DFT results

- V5Ga2C3 [R-3m, #166], dilute Cl dopant: r²SCAN E_sol(Cl_C) 2.78 eV, E_sol(Cl_C) at the solubility limit 4.91 eV, volume change per Cl atom substituting for C 10.4 Å3